First-principles data

SrCuSeF (P4/nmm, No. 129)
functional: r²SCAN
bulk modulus: 67 GPa